{"formula": "Ga2PAs", "sg": "P-4m2", "xc": "PET-OMAD-S (machine-learned potential)", "elastic stiffness coefficient c44 [GPa]": 53.24, "Poisson's ratio (Hill)": 0.260, "Vickers hardness predicted by an empirical model [GPa]": 6.112, "polycrystalline longitudinal sound velocity [km s⁻¹]": 5.114, "shear sound speed (polycrystalline) [km s⁻¹]": 2.914, "Debye characteristic temperature from elastic data [K]": 347.5}
{"formula": "AlN", "case": "under biaxial strain of +3% in the (0001) plane", "xc": "DFT-PBEsol", "incompressibility [GPa]": 168, "lab value": "unstrained AlN (P63mc): bulk modulus = 205 GPa"}
{"formula": "AlB2-type B2Y", "xc": "DFT-r2SCAN", "remark": "without LO-TO splitting", "highest phonon wavenumber at q = 0 (without LO–TO splitting) [cm⁻¹]": 604}
{"formula": "PdSi2Se5", "sg": "Cm", "xc": "an optimally tuned hybrid (PBE-based)", "tuned short-range exact-exchange admixture [%]": 34.3, "mean-square spread of the Wannier orbital chosen for optimal tuning [Å²]": 2.42}
{"formula": "half-Heusler LiMgSb", "xc": "r²SCAN+rVV10, harmonic", "phonon cutoff frequency from r2SCAN [cm⁻¹]": 358, "largest-magnitude imaginary frequency in the r2SCAN phonon spectrum (shown as negative, 0 if none) [cm⁻¹]": 0, "minimum optical phonon frequency at q = 0 (r2SCAN, imaginary given as negative) [cm⁻¹]": 222, "Sb phonon band center from r2SCAN [cm⁻¹]": 106, "one-dimensional root-mean-square displacement of antimony at 298 K from dispersion-corrected r2SCAN [Å]": 0.096}
{"formula": "Co2GaTb6", "sg": "Immm", "xc": "DFT-r2SCAN", "density [g/cc]": 8.59, "decomposition energy ΔEd (compound minus competing phases) [meV/atom]": 16, "DOS at the Fermi level [per eV per atom]": 0.62}
{"formula": "AsFe2MgN", "sg": "Cmcm", "xc": "DFT-r2SCAN", "volume per atom [Å³ per atom]": 13.2}
{"formula": "CuGeBr3", "sg": "R-3c", "xc": "vdW-DF-cx", "density [g/cc]": 4.70, "decomposition energy ΔEd (compound minus competing phases) [meV/atom]": 72}
{"formula": "AgAu2NaO2", "sg": "Cmme", "case": "2:2 superlattice", "xc": "AM05", "average electron effective mass [m₀]": 1.31}
{"formula": "Ga2O3", "sg": "R3m", "xc": "r²SCAN+rVV10", "density [g/cc]": 5.68, "cohesive energy (E_coh) [eV per atom]": 4.92, "lab value": "Ga2O3 (hexagonal): density = 6440 kg/m³, or 6.44 g/cm³; Ga2O3 (β, monoclinic, C2/m): cohesive energy = 4.9031 eV per atom (0 K)"}
{"formula": "Br2Ni2S", "sg": "P6_3/mmc", "xc": "r²SCAN+rVV10", "density [g/cc]": 5.33, "cohesive energy (E_coh) [eV per atom]": 3.78}
{"formula": "Cl5CuLi4", "sg": "I4/m", "xc": "DFT-HSE06", "calculated smallest direct band-gap energy Eg,dir [eV]": 4.87}
{"formula": "AuBr2ClRb", "sg": "C2/m", "xc": "DFT-HSE06", "calculated smallest direct band-gap energy Eg,dir [eV]": 0.85}
{"formula": "Ca3Fe(SO4)4", "sg": "Pmm2", "xc": "DFT-r2SCAN", "calculated smallest direct band-gap energy Eg,dir [eV]": 1.17}
{"formula": "ordered GeS0.5Te0.5", "sg": "R3m", "case": "under biaxial strain of -0.5% in the (0001) plane", "xc": "GLLB-SC", "hole effective mass mh* harmonically averaged over directions [m₀]": 0.233}
{"formula": "BeSO4", "sg": "Pc", "xc": "DFT-PBE", "density [g/cc]": 2.37, "decomposition energy ΔEd (compound minus competing phases) [meV/atom]": -186, "cohesive energy (E_coh) [eV per atom]": 5.02, "lab value": "BeSO4 (tetragonal, I-4): density = 2.443 g/cm³ (298 K)"}